Calculated properties

| formula | space group | functional | mean interband ε″ (800–2500 nm) |
|---|---|---|---|
| HfRuPtCu | Pmmm | DFT-r2SCAN | 25 |